DFT results

We ran revPBE+D3 on BeI2 [No. 142] and found that its cell volume V (96 atoms) is 2964 Å³ and its volume per atom is 30.88 Å³.
When GaV5 [No. 10] is calculated with DFT (r2SCAN), the cell volume is 80.42 Å³, the number of formula units Z is 1 and the volume per atom is 13.40 Å³.
We ran hybrid DFT (HSE06) on BrCdCl2K [No. 123] and found that its cell volume V (5 atoms) is 150.5 Å³.
When Cd2Te5Zn3 [No. 119] is calculated with PET-OMat-S (machine-learned potential), the conventional cell volume is 642.8 Å³ and the number of atoms in the cell is 20.
When Ca2Rh [No. 140] is calculated with DFT (r2SCAN), the volume of the conventional unit cell (Z = 4) is 307.9 Å³.
When CoMo2W2 [No. 1] is calculated with EAM (force field), the unit cell volume is 76.29 Å³ and the number of formula units Z is 1.
We ran DFT (r2SCAN) on M-type GdO4Ta [No. 15] and found that its unit-cell volume (24 atoms) is 303.4 Å³.
When Cl12Cs4HfPb [No. 166] is calculated with DFT (PBEsol), the cell volume (hexagonal axes) is 1678 Å³ and the number of atoms in the cell is 54.
When Mo4S3Se4Te [P3m1] is calculated with PBE+D3(BJ), the unit cell volume is 230.8 Å³ and the number of formula units Z is 1.
When InTaCl6 [R-3m] is calculated with r2SCAN+rVV10, the volume of the conventional unit cell (hexagonal axes) is 647.8 Å³ and the number of atoms in the cell is 24.
When CrCmO4 [No. 98] is calculated with r2SCAN+U, the cell volume is 337.2 Å³ and the number of atoms in the cell is 24.
When AgCaF4 [No. 140] is calculated with SevenNet-l3i5 (machine-learned potential), the unit cell volume is 345.8 Å³, the number of formula units Z is 4 and the volume per atom is 14.41 Å³.
We ran r2SCAN+D4 on LiLa2BiI6 [Cm] and found that its unit cell volume (40 atoms) is 1630 Å³ and its volume per atom is 40.74 Å³.
We ran r2SCAN+SOC on BPt2 [No. 58] and found that its unit cell volume is 78.37 Å³, its number of atoms in the cell is 6 and its volume per atom is 13.06 Å³.
When PtS2Se2Ti [No. 164] is calculated with rev-vdW-DF2, the conventional cell volume (6 atoms) is 121.9 Å³.
When B2Ir3Th [No. 191] is calculated with DFT (r2SCAN), the unit cell volume is 83.64 Å³ and the number of formula units Z is 1.
We ran r2SCAN+rVV10 on As2NaRb2Tl [No. 72] and found that its cell volume V (Z = 4) is 752.2 Å³.
We ran DFT (PBEsol) on TiNbO4 [Pmma] (remark: doubtful) and found that its conventional cell volume is 215.4 Å³, its number of formula units Z is 2 and its volume per atom is 17.95 Å³.
We ran PBE+D3(BJ) on NaLiC2 [Imm2] and found that its cell volume is 118.7 Å³ and its number of formula units Z is 2.
When CoPd3Zn4 [P4/mmm] is calculated with DFT (r2SCAN), the cell volume V is 108.2 Å³ and the number of atoms in the cell is 8.
We ran hybrid DFT (HSE06) on gamma-AlTi and found that its cell volume is 32.04 Å³ and its number of formula units Z is 1.
We ran DFT (r2SCAN) on wurtzite-derived CdGeN2 and found that its volume of the unit cell is 210.6 Å³, its number of formula units Z is 4 and its volume per atom is 13.16 Å³.
We ran DFT (r2SCAN) on O11Sb4Sr [No. 182] and found that its unit cell volume (32 atoms) is 414.4 Å³.
When Bi3Li3O12Te2 [No. 230] is calculated with DFT (r2SCAN), the cell volume V (Z = 8) is 1990 Å³.
We ran r2SCAN+rVV10 on Bi2LiNa5 [No. 129] and found that its unit cell volume is 408.6 Å³, its number of atoms in the cell is 16 and its volume per atom is 25.54 Å³.
When AuClRb2 [No. 160] is calculated with hybrid DFT (HSE06), the volume of the conventional unit cell (hexagonal axes) is 488.6 Å³, the number of atoms in the cell is 12 and the volume per atom is 40.72 Å³.
When Co3Ni5 [No. 10] is calculated with EAM (force field), the unit-cell volume (Z = 1) is 87.96 Å³ and the volume per atom is 10.99 Å³.
When TaW4Ru3 [P4/mmm] is calculated with DFT (PBEsol), the unit-cell volume is 120.7 Å³ and the number of formula units Z is 1.
When In2SbSc2Te3 [No. 44] is calculated with PET-OMat-S (machine-learned potential), the unit cell volume (16 atoms) is 476.9 Å³.
We ran r2SCAN+rVV10 on NTa [No. 194] and found that its unit cell volume is 43.00 Å³, its number of atoms in the cell is 4 and its volume per atom is 10.75 Å³.
We ran DFT (PBEsol) on CMgTi2 [No. 160] and found that its volume of the conventional unit cell (hexagonal axes, Z = 3) is 181.8 Å³.
We ran DFT (r2SCAN) on K4SrU3O12 [Im-3m] and found that its unit-cell volume (Z = 2) is 659.2 Å³ and its volume per atom is 16.48 Å³.